NbFeSr2O6 (space group Fm-3m) was studied in WC (remark: not the ground state; doubtful: it includes the strain energy of another functional's geometry), where its formation energy from the elements equals -2.57 eV per atom.
Within r2SCAN meta-GGA, SnY3CN (space group P-3m1) is found to have an Y-4d N(EF) per eV per Y atom of 0.31, a Sn-5s N(EF) per eV per Sn atom of 0.036, a Sn-5p N(EF) per eV per Sn atom of 0.31, a C-2p N(EF) per eV per C atom of 0.59 and a N-2p N(EF) per eV per N atom of 0.019.
Within r2SCAN meta-GGA, WLaN2 (space group P4/mmm) is found to have a crystal density of 10.09 g cm⁻³, a cohesive energy Ec of 6.55 eV per atom and a density of states at the Fermi level of 0.315 per eV per atom.
The (10-10) surface plane of SnAlMg14 (space group P-6m2) was studied in r2SCAN meta-GGA, where its E_surf equals 0.66 J m-2.
Within r²SCAN+rVV10 shifted to the HSE06 gap, YPuI6 (space group C2) is found to have a long-wavelength index of refraction of 1.98, an optical permittivity ε_opt of 3.93, a refractive index at a wavelength of 589 nm of 2.04, a double refraction at long wavelengths of 0.042, a birefringence (λ = 589 nm) of 0.053 and a Vd of 21.
Within r2SCAN meta-GGA, Nb2CuS6 (space group P-1) is found to have a mean atomic volume of 21.9 Å³ per atom.
Within r²SCAN+U, NpK4O5 (space group P-1) is found to have an E_hull of 0.0 meV/atom and a crystal density of 4.43 g cm⁻³.
Within r²SCAN+U+rVV10, Fe2EuCl8 (space group P2/c) is found to have a mean Bader charge on europium atoms of 1.76 e, a mean Bader charge on iron atoms of 1.59 e and a mean Bader charge on chlorine atoms of -0.62 e.
MgPd2Sn (space group P4/mmm) was studied in r2SCAN meta-GGA, where its free-carrier plasma energy without interband screening equals 7.35 eV, its minimum Drude plasma frequency over polarization directions equals 6.99 eV, its lowest plasmon excitation energy equals 11.55 eV, its negative of the ratio of the real to the imaginary part of the permittivity at 633 nm equals 1.3, its solar absorptance of an opaque sample equals 30 % and its visible light transmittance of a 10 nm film equals 50 %.
PtSi3As2 (space group P1) was studied in r²SCAN shifted to the HSE06 gap, where its principal index of refraction at λ = 589 nm with vibration direction 43° from c equals 4.86, its index of refraction at 589 nm along a principal axis tilted 27° from a equals 4.95 and its n(589 nm) at 29° from the b axis equals 5.31.
In2ZnCu2S5 (space group C222_1) was studied in TASK, where its calculated Eg^dir − Eg (TASK) equals 0.00 eV.
Within r²SCAN+U, Ru2CoSr6O12 (space group C2/m) is found to have an effective mass of holes in the b direction of 2.3 m_e, a hole effective mass at 15° from the normal to the bc plane of 20 m_e and an effective hole mass along a direction tilted 15° from the c axis of 33 m_e.